PBEsol+DMFT run on Ni4Cu(110) surface (I4/m), 3.9 Å thin film finished: electronic specific heat coefficient = 152.90 mJ/(mol K²)